Calculated properties

| compound | space group | case | measured | theory | remark | result |
|---|---|---|---|---|---|---|
| Sr2CrPt3As4 | P-4m2 | - | - | DFT-r2SCAN | - | computed energy gap including spin-orbit interaction 0.00 eV |
| Y2FeCrO6 | P21/c, #14 | - | - | r2SCAN+U | - | hull distance 6 meV per atom; density 5.70 g/cm^3 |
| wolframite InTaO4 | P2/c | - | - | DFT-r2SCAN | - | phonon contribution to the Helmholtz free energy (T = 50 K) 68 meV per atom; phonon contribution to the Helmholtz free energy (T = 100 K) 66 meV per atom; phonon contribution to the Helmholtz free energy (T = 200 K) 57 meV per atom; phonon contribution to the Helmholtz free energy (T = 298 K) 41 meV per atom; phonon contribution to the Helmholtz free energy (T = 600 K) -45 meV per atom; phonon contribution to the Helmholtz free energy (T = 1000 K) -214 meV per atom |
| rutile GeO2 | - | migration of the Ag interstitial, q=+2, unpaired electrons: 1 | - | DFT-r2SCAN | this method missed its lab check | migration barrier along [0 0 1] 0.31 eV |
| TlHg2PuBr8 | P-1, #2 | - | - | DFT-HSE06 | - | computed single-layer band gap 3.19 eV |
| Y2Fe5Al5 | Pmmm, #47 | - | - | DFT-r2SCAN | - | fractional change in magnetic moment per fractional change in volume 0.85; bulk modulus under hydrostatic loading 101 GPa |
| Ba2TcO4 | I4/mmm | - | - | MACE-MPA-0 (machine-learned potential) | - | wavenumber of the lowest-lying optical phonon at the Brillouin zone centre (negative if imaginary) 82.19 1/cm |
| AgTe5 | Cmcm, #63 | (001) slab | - | DFT-r2SCAN | - | work function φ 5.04 eV |
| RbAg2VCl8 | P-1, #2 | - | - | r2SCAN+rVV10 | - | V_zz(Rb) -2.21 ×10²¹ V/m²; quadrupole asymmetry parameter for rubidium 0.97; magnitude of the Rb quadrupole coupling constant 7.14 MHz; highest nuclear quadrupole resonance frequency of rubidium 4.09 MHz; V_zz(Ag) -2.65 ×10²¹ V/m²; quadrupole asymmetry parameter for silver 0.95 |
| SnV4Se8 | C2/m, #12 | - | - | DFT-r2SCAN | - | abs(m_spin) on V (SOC) 1.71 Bohr magnetons |
| CaTiO3 | R3c, #161 | - | CaTiO3 (perovskite, orthorhombic, Pnma): size of the birefringence 0.002 (single crystal, at 589 nm), refractive index 2.38 (at 589 nm) | r2SCAN, of the electrons alone, at long wavelengths | - | birefringence Δn 0.088; refraction index 2.285 |
| ordered V2Ga0.5Al0.5 | P4/mmm, #123 | - | - | DFT-r2SCAN | - | real part ε_1 of the complex permittivity for 633 nm light 11; imaginary dielectric function ε_2(633 nm) 23 |